DFT results

- hexagonal CaB2C6 (P6/mmm): rev-vdW-DF2 average volume per atom 11.4 A^3/atom
- sulvanite-type copper vanadium telluride (P-43m), CB electrons: r2SCAN with spin–orbit coupling (remark: The undoped crystal's own electrons and holes change the coefficient by 10 μV/K or more up to 10¹⁹ per cm³ at 600 K and up to 10²⁰ at 900 K, and the second set's often at heavier doping and lower temperature too. Those values, of which some even have their sign reversed, hang on the gap, and on giving electrons and holes the same relaxation time. r2SCAN usually makes a gap too narrow. HSE06 gives these bands a gap of 1.00 eV) maximum S²σ/τ at 300 K 28 ×10¹⁰ W/(m K² s), maximum S²σ/τ at 600 K 44 ×10¹⁰ W/(m K² s), maximum S²σ/τ at 900 K 52 ×10¹⁰ W/(m K² s)
- orthorhombic Cs2NaGeSb2 (Ibam): r2SCAN+rVV10 formation energy -0.47 eV atom⁻¹
- orthorhombic VWRhPt (Pmmm), +3% [100]/[001] shear strain: HSE06 lowest optical phonon frequency at Γ (imaginary shown as negative) 110.9 cm⁻¹
- ZrIr8 (I4/mmm): MACE-MPA-0 (machine-learned potential) shear modulus (VRH average) 172.7 GPa, VRH Young's modulus 444.6 GPa, single-crystal elastic constant C11 601.9 GPa, single-crystal elastic constant C12 193.8 GPa, single-crystal elastic constant C13 255.8 GPa, single-crystal elastic constant C33 523.2 GPa
- bixbyite In2O3 (Ia-3), C on O's site next to interstitial H: HSE06 (remark: C_O–H_i(+7) may not be converged) metastable E(+7/+6) - E_VBM 1.14 eV, metastable E_CBM - E(+7/+6) 1.46 eV
- 4H-carborundum, carbon-nitrogen pair (C_Si–N_i): HSE06 (remark: C_Si–N_i(0) can rearrange into a lower defect; C_Si–N_i can rearrange into a lower defect) net magnetic moment of the defect with charge 0 1 μB
- monoclinic BaAgAuF6 (C2): PBEsol lowest optical phonon frequency at Γ (imaginary shown as negative) 48.86 cm⁻¹